Calculated properties

r2SCAN meta-GGA gives SrCa3Pt4 (P4/mmm) an elastic tensor component C11 of 112 GPa, an elastic tensor component C12 of 43.0 GPa, an elastic tensor component C13 of 65.2 GPa, an elastic tensor component C33 of 92.7 GPa, an elastic tensor component C44 of 32.4 GPa and an elastic tensor component C66 of 15.7 GPa.
r2SCAN meta-GGA predicts that Ba2Rh5Sn4 (Fmmm) has an elastic tensor component C11 of 163 GPa, an elastic tensor component C12 of 45.9 GPa, an elastic tensor component C13 of 83.7 GPa, an elastic tensor component C22 of 114 GPa, an elastic tensor component C23 of 64.0 GPa and an elastic tensor component C33 of 184 GPa.
r2SCAN meta-GGA predicts that Ga₂GeV₁₂S₂₄ (Imm2) has an elastic tensor component C44 of 53.6 GPa, an elastic tensor component C55 of 54.4 GPa and an elastic tensor component C66 of 39.5 GPa.
r2SCAN meta-GGA gives CaSc3In4 (R-3m) an elastic tensor component C11 of 117 GPa, an elastic tensor component C12 of 42.3 GPa, an elastic tensor component C13 of 24.0 GPa, an elastic tensor component C33 of 132 GPa, an elastic tensor component C44 of 20.4 GPa and an elastic tensor component C14 of -22.3 GPa.
r2SCAN meta-GGA predicts that ScRu₃Sn₂ (P3̄m1) has an elastic tensor component C11 of 327 GPa, an elastic tensor component C12 of 123 GPa, an elastic tensor component C13 of 119 GPa, an elastic tensor component C33 of 332 GPa, an elastic tensor component C44 of 102 GPa and an elastic tensor component C14 of -5.5 GPa.
r2SCAN meta-GGA gives Mg2RuSi2 (C2/m) an elastic tensor component C44 of 26.0 GPa, an elastic tensor component C55 of 58.3 GPa, an elastic tensor component C66 of 55.4 GPa, an elastic tensor component C15 of 0.0 GPa, an elastic tensor component C25 of 11.3 GPa and an elastic tensor component C35 of 1.9 GPa.
r2SCAN meta-GGA predicts that La₂NiGa₁₀ (I4/mmm) has an elastic tensor component C11 of 133 GPa, an elastic tensor component C12 of 55.7 GPa, an elastic tensor component C13 of 50.4 GPa, an elastic tensor component C33 of 154 GPa, an elastic tensor component C44 of 45.5 GPa and an elastic tensor component C66 of 43.6 GPa.
r2SCAN meta-GGA gives Ni₅Zn (Cmmm) an elastic tensor component C11 of 267 GPa, an elastic tensor component C12 of 164 GPa, an elastic tensor component C13 of 164 GPa, an elastic tensor component C22 of 259 GPa, an elastic tensor component C23 of 166 GPa and an elastic tensor component C33 of 266 GPa.
r2SCAN meta-GGA predicts that InPO₄·H₂O (P1̄) has an elastic tensor component C45 of 0.3 GPa, an elastic tensor component C46 of 0.3 GPa and an elastic tensor component C56 of -2.9 GPa.
r2SCAN meta-GGA gives Pd₂Au₂Zn (I4/mmm) an elastic tensor component C11 of 203 GPa, an elastic tensor component C12 of 126 GPa, an elastic tensor component C13 of 151 GPa, an elastic tensor component C33 of 188 GPa, an elastic tensor component C44 of 63.9 GPa and an elastic tensor component C66 of 48.8 GPa.
r2SCAN meta-GGA predicts that Ba8MgAu4 (C2/m) has an elastic tensor component C11 of 20.6 GPa, an elastic tensor component C12 of 13.3 GPa, an elastic tensor component C13 of 12.5 GPa, an elastic tensor component C22 of 26.7 GPa, an elastic tensor component C23 of 14.9 GPa and an elastic tensor component C33 of 27.4 GPa.
r2SCAN meta-GGA gives ScNiZn (Cmcm) an elastic tensor component C44 of 48.3 GPa, an elastic tensor component C55 of 85.9 GPa and an elastic tensor component C66 of 42.7 GPa.
r2SCAN meta-GGA gives La₂IrB₁₀ (Pbam) an elastic tensor component C11 of 399 GPa, an elastic tensor component C12 of 140 GPa, an elastic tensor component C13 of 53.7 GPa, an elastic tensor component C22 of 398 GPa, an elastic tensor component C23 of 53.1 GPa and an elastic tensor component C33 of 462 GPa.
r2SCAN meta-GGA gives Ba2IrZn2 (C2/m) an elastic tensor component C11 of 50.6 GPa, an elastic tensor component C12 of 23.5 GPa, an elastic tensor component C13 of 15.2 GPa, an elastic tensor component C22 of 54.9 GPa, an elastic tensor component C23 of 21.6 GPa and an elastic tensor component C33 of 36.1 GPa.
r2SCAN meta-GGA gives Sr2NiPt3Ga4 (P-4m2) an elastic tensor component C11 of 139 GPa, an elastic tensor component C12 of 67.5 GPa, an elastic tensor component C13 of 94.2 GPa, an elastic tensor component C33 of 129 GPa, an elastic tensor component C44 of 33.2 GPa and an elastic tensor component C66 of 7.2 GPa.
r2SCAN meta-GGA predicts that MgPdAg₂ (P4/mmm) has an elastic tensor component C11 of 143 GPa, an elastic tensor component C12 of 94.5 GPa, an elastic tensor component C13 of 88.1 GPa, an elastic tensor component C33 of 143 GPa, an elastic tensor component C44 of 58.8 GPa and an elastic tensor component C66 of 60.8 GPa.
r2SCAN meta-GGA predicts that CuAl2Si2O7F2 (Pnma) has an elastic tensor component C11 of 260 GPa, an elastic tensor component C12 of 80.9 GPa, an elastic tensor component C13 of 93.3 GPa, an elastic tensor component C22 of 316 GPa, an elastic tensor component C23 of 78.7 GPa and an elastic tensor component C33 of 190 GPa.
r²SCAN+U gives Sr₃CrSn₂O₉ (C2/m) an elastic tensor component C11 of 298 GPa, an elastic tensor component C12 of 104 GPa, an elastic tensor component C13 of 104 GPa, an elastic tensor component C22 of 309 GPa, an elastic tensor component C23 of 107 GPa and an elastic tensor component C33 of 306 GPa.
r²SCAN+rVV10 predicts that C₁₆H₁₄N₂O₄ (P1̄) has an elastic tensor component C24 of -22.7 GPa, an elastic tensor component C25 of 18.5 GPa, an elastic tensor component C26 of -32.7 GPa, an elastic tensor component C34 of -4.6 GPa, an elastic tensor component C35 of 2.2 GPa and an elastic tensor component C36 of -7.1 GPa.
r2SCAN meta-GGA predicts that Sr₂Ga₂S₅ (Pbca) has an elastic tensor component C44 of 21.5 GPa, an elastic tensor component C55 of 36.3 GPa and an elastic tensor component C66 of 22.4 GPa.
r2SCAN meta-GGA gives Hf₈Sn (I4/mmm) an elastic tensor component C11 of 182 GPa, an elastic tensor component C12 of 37.1 GPa, an elastic tensor component C13 of 89.7 GPa, an elastic tensor component C33 of 146 GPa, an elastic tensor component C44 of 90.9 GPa and an elastic tensor component C66 of 19.3 GPa.
r2SCAN meta-GGA gives ZrRh₅ (Cmmm) an elastic tensor component C44 of 154 GPa, an elastic tensor component C55 of 151 GPa and an elastic tensor component C66 of 143 GPa.
r2SCAN meta-GGA predicts that Sr₂(CN₂)Cl₂ (C2/m) has an elastic tensor component C44 of 17.1 GPa, an elastic tensor component C55 of 28.3 GPa, an elastic tensor component C66 of 14.2 GPa, an elastic tensor component C15 of -8.8 GPa, an elastic tensor component C25 of -3.2 GPa and an elastic tensor component C35 of -0.4 GPa.
r²SCAN+rVV10 and r²SCAN gives Bi(HSeO₃)(SeO₃) (Cmc2₁) an elastic tensor component C11 of 75.0 GPa, an elastic tensor component C12 of 2.7 GPa, an elastic tensor component C13 of 6.3 GPa, an elastic tensor component C22 of 35.9 GPa, an elastic tensor component C23 of -4.6 GPa and an elastic tensor component C33 of 24.9 GPa.